Calculated properties

Within r2SCAN, CaLaRh2 (space group Fm-3m) is found to have an E_hull of 87 meV per atom, a cohesive energy per atom of 4.74 eV per atom, a density of states at the Fermi level of 0.46 per eV per atom, a bare electronic specific heat coefficient γ of 4.36 mJ/(mol K²) and a crystal density of 7.54 g cm⁻³. Within PBEsol+DMFT, TiRh2Si (space group I4/mmm) is found to have a coefficient of the T-linear term in the electronic heat capacity of 4.000 mJ/(mol K²). When PbF2 (Fm-3m) is measured, the linear thermal expansion coefficient is 29 10⁻⁶/K (cubic, single crystal), the Grüneisen parameter is 2.08 (fluorite, thermal expansion data), the heat capacity is 73.8 J/(mol K) (cubic, 282 K) and the standard entropy is 114.43 J/(mol K) (beta). Within PBEsol, beta-PbF2 is found to have a lowest zone-centre optic mode frequency (negative when imaginary) of 113.7 cm-1, a direction-averaged CLTE at 300 K of 25.80 ×10⁻⁶ K⁻¹, a Grüneisen γ(300 K) of 2.609, an isobaric heat capacity at 300 K of 75.12 J/(mol K) and a S_298.15 of 110.64 J/(mol K). TiAu3 (space group Pm-3m) was studied in PBEsol+DMFT, where its coefficient of the T-linear term in the electronic heat capacity equals 38.736 mJ/(mol K²). Within PET-OMAD-S (machine-learned potential), SrLi (space group P4/mmm) is found to have a direction-averaged CLTE at 300 K of 29.02 ×10⁻⁶ K⁻¹, a Grüneisen γ(300 K) of 0.970, an isobaric heat capacity at 300 K of 49.10 J/(mol K) and a S_298.15 of 83.02 J/(mol K). TiV4CrGa2 (space group P42/mcm) (double counting: fixed, bands: pbesol, kelvin: 600) was studied in PBEsol+DMFT at 600 K with a fixed double counting, where its DMFT magnetic-ion character of the band-edge states (lesser of the two edge values, 0 if there is no gap or a broad band defines it) equals 0.00 % and its electronic heat capacity coefficient by DMFT equals 48.8 mJ/(mol K²). ScTiAl6 (space group Fm-3m) was studied in r2SCAN, where its direction-averaged CLTE at 300 K equals 11.35 ×10⁻⁶ K⁻¹, its Grüneisen γ(300 K) equals 1.571, its isobaric heat capacity at 300 K equals 180.24 J/(mol K) and its S_298.15 equals 179.52 J/(mol K). Ba4Ge3O10 (space group C2/c) was studied in r²SCAN, harmonic, at constant volume, where its r2SCAN harmonic phonon heat capacity at 298 K equals 337 J/(mol K). CaAlB3O7 (space group Cmme) was studied in a learned potential, harmonic, on a structure that the potential relaxed and DFT didn't, where its upper edge divided by lower edge of the lowest-frequency gap in the phonon spectrum computed with a machine-learning force field (1 without a gap) equals 1, its MLIP zero-point energy E_ZPE equals 115.0 meV per atom and its MLIP vibrational entropy S_vib at 298 K equals 119 J/(mol K). BaZnOSe (space group Cmcm) was studied in r2SCAN, where its vibrational entropy S_vib at T = 50 K equals 17.6 J/(mol K), its vibrational entropy S_vib at T = 100 K equals 52.0 J/(mol K), its vibrational entropy S_vib at T = 200 K equals 104.4 J/(mol K), its vibrational entropy S_vib at T = 298 K equals 140.0 J/(mol K), its vibrational entropy S_vib at T = 600 K equals 206.4 J/(mol K) and its vibrational entropy S_vib at T = 1000 K equals 256.8 J/(mol K). Within r2SCAN, InGaSiF6 (space group P3m1) is found to have a Cv (T = 50 K) of 76.5 J/(mol K), a Cv (T = 100 K) of 107.1 J/(mol K), a Cv (T = 200 K) of 154.8 J/(mol K), a Cv (T = 298 K) of 181.8 J/(mol K), a Cv (T = 600 K) of 211.5 J/(mol K) and a Cv (T = 1000 K) of 219.6 J/(mol K). Within r2SCAN, MnPa4O10 (space group I4/m) is found to have an E_hull of 0.0 meV per atom, a cohesive energy per atom of 7.44 eV per atom, a density of states at the Fermi level of 0.40 per eV per atom, a bare electronic specific heat coefficient γ of 14.1 mJ/(mol K²), a crystal density of 9.71 g cm⁻³ and an E_form (SOC) of -3.650 eV per atom. Within PBEsol+DMFT, WMoPtAl9 (space group P312) is found to have a coefficient of the T-linear term in the electronic heat capacity of 12.06 mJ/(mol K²). Mg3Au4Al2 (space group C2/m) was studied in r2SCAN, where its E_hull equals 47 meV per atom, its cohesive energy per atom equals 3.41 eV per atom, its density of states at the Fermi level equals 0.27 per eV per atom, its bare electronic specific heat coefficient γ equals 5.76 mJ/(mol K²), its crystal density equals 9.39 g cm⁻³ and its E_form (SOC) equals -0.541 eV per atom. Within r2SCAN, YAu6In (space group C2/m) is found to have an E_hull of 29 meV per atom, a cohesive energy per atom of 3.81 eV per atom, a density of states at the Fermi level of 0.32 per eV per atom, a bare electronic specific heat coefficient γ of 6.00 mJ/(mol K²), a crystal density of 15.06 g cm⁻³ and an E_form (SOC) of -0.430 eV per atom. Within PBEsol+DMFT, FeZn5 (space group Cmmm) is found to have a coefficient of the T-linear term in the electronic heat capacity of 80.94 mJ/(mol K²). Within PBEsol+DMFT, PdAu6Ga (space group I4/mmm) is found to have a coefficient of the T-linear term in the electronic heat capacity of 5.352 mJ/(mol K²). BaLa4Cu4FeO13 (space group P4/m) was studied in r2SCAN, where its E_hull equals 0.0 meV per atom, its cohesive energy per atom equals 5.65 eV per atom, its density of states at the Fermi level equals 0.20 per eV per atom, its bare electronic specific heat coefficient γ equals 10.8 mJ/(mol K²) and its crystal density equals 6.96 g cm⁻³. Within r2SCAN, MnCu8Zn2 (space group P-1) is found to have an E_hull of 19 meV per atom, a cohesive energy per atom of 3.45 eV per atom, a density of states at the Fermi level of 0.27 per eV per atom, a bare electronic specific heat coefficient γ of 7.0 mJ/(mol K²) and a crystal density of 8.67 g cm⁻³. Sr3CaMn2O5S2 (space group I-4m2) was studied in r2SCAN, where its Cv (T = 50 K) equals 55 J/(mol K), its Cv (T = 100 K) equals 142 J/(mol K), its Cv (T = 200 K) equals 238 J/(mol K), its Cv (T = 298 K) equals 276 J/(mol K), its Cv (T = 600 K) equals 311 J/(mol K) and its Cv (T = 1000 K) equals 318 J/(mol K). Within r2SCAN, La2Ir3ZnGe4 (space group P-4m2) is found to have an E_hull of 52 meV per atom, a cohesive energy per atom of 5.38 eV per atom, a density of states at the Fermi level of 0.56 per eV per atom, a bare electronic specific heat coefficient γ of 13.2 mJ/(mol K²), a crystal density of 10.57 g cm⁻³ and an E_form (SOC) of -0.754 eV per atom. Within r²SCAN+rVV10, KBiS2 (space group R-3m) is found to have a vibrational entropy S_vib at T = 50 K of 21.6 J/(mol K), a vibrational entropy S_vib at T = 100 K of 58.4 J/(mol K), a vibrational entropy S_vib at T = 200 K of 114.8 J/(mol K), a vibrational entropy S_vib at T = 298 K of 151.6 J/(mol K), a vibrational entropy S_vib at T = 600 K of 219.6 J/(mol K) and a vibrational entropy S_vib at T = 1000 K of 270.4 J/(mol K). Within PBEsol+DMFT, Zr4MnFe3 (space group P4/mmm) is found to have a coefficient of the T-linear term in the electronic heat capacity of 20.136 mJ/(mol K²). Within r²SCAN+DMFT at 600 K with a fixed double counting, Ni13Pt2 (space group P-1) is found to have a DMFT magnetic-ion character of the band-edge states (lesser of the two edge values, 0 if there is no gap or a broad band defines it) of 0.00 % and an electronic heat capacity coefficient by DMFT of 170 mJ/(mol K²).